First-principles data

r2SCAN predicts that Be_Ga or Be_In at the In0.5Ga0.5P/GaAs(001) interface (0.78×10¹⁴ cm⁻²) has a segregation energy (from the interior of GaAs) of -0.02 eV and a segregation energy (from the interior of In0.5Ga0.5P) of -0.19 eV.

r2SCAN predicts that P in place of Si at the interface of SiO2 on Si(001), model with a dimer (0.84×10¹⁴ per cm²) (remark: an idealized interface; this method failed its lab check) has a segregation energy (from the interior of Si) of -0.31 eV.

r2SCAN gives B substituting for Al, Ga or In at the In0.5Al0.5As/In0.5Ga0.5As(001) interface (0.72×10¹⁴ cm⁻²) a segregation energy (from the interior of In0.5Ga0.5As) of 0.00 eV, a segregation energy (from the interior of In0.5Al0.5As) of -0.09 eV and a shift of the band offsets (In0.5Al0.5As less In0.5Ga0.5As) of 0.00 eV.

HSE06 gives Bi_Si at the NiSi(101)/Si(111) interface (1.95×10¹⁴ cm⁻²) (remark: an idealized interface; the same calculation in r2SCAN failed its lab check) a segregation energy (from the interior of Si) of -1.12 eV, a segregation energy (from the interior of NiSi) of -1.67 eV, a partition energy (inside NiSi less inside Si) of 0.54 eV and a shift of the electron barrier (doped less clean) of 0.03 eV.

r2SCAN predicts that In_Si at the CoSi(001)/Si(001) interface (1.35×10¹⁴ cm⁻²) (remark: the contact is strongly strained; the reference site may not be converged; an idealized interface; this method failed its lab check) has a segregation energy (from the interior of Si) of -1.57 eV, a segregation energy (from the interior of CoSi) of -3.13 eV and a partition energy (inside CoSi less inside Si) of 1.56 eV.

r2SCAN predicts that W_Ti at the C49-TiSi2(010)/Si(001) interface (1.69×10¹⁴ cm⁻²) (remark: the contact is strongly strained; an idealized interface; this method failed its lab check) has a segregation energy (from the interior of C49-TiSi2) of -0.91 eV.

r2SCAN gives Al_Si at the MoSi2(001)/Si(110) interface (1.59×10¹⁴ cm⁻²) (remark: the contact is strongly strained; the reference site may not be converged; an idealized interface; this method failed its lab check) a segregation energy (from the interior of Si) of -1.47 eV, a segregation energy (from the interior of MoSi2) of -0.50 eV and a partition energy (inside MoSi2 less inside Si) of -0.97 eV.

r2SCAN predicts that Ge on (001) Si with Sn substitution for either Ge or Si at the interface (1.69×10¹⁴ cm⁻²) has a segregation energy (from the interior of Si) of -0.06 eV, a segregation energy (from the interior of Ge) of -0.01 eV, a partition energy (inside Ge less inside Si) of -0.05 eV and a shift of the band offsets (Ge less Si) of -0.01 eV.

r2SCAN gives CoSi2(001)/Si0.5Ge0.5(001) interface with interstitial Cl (0.81×10¹⁴ cm⁻²) (remark: the contact is strongly strained; an idealized interface; this method failed its lab check) a segregation energy (from the interior of Si0.5Ge0.5) of -0.72 eV and a segregation energy (from the interior of CoSi2) of -1.55 eV.

r2SCAN predicts that Cl interstitial at the TiSi(010)/Si(110) interface (0.8×10¹⁴ cm⁻²) (remark: another sort of site lies lower; the contact is strongly strained; an idealized interface; this method failed its lab check) has a segregation energy (from the interior of Si) of -1.99 eV and a segregation energy (from the interior of TiSi) of -3.94 eV.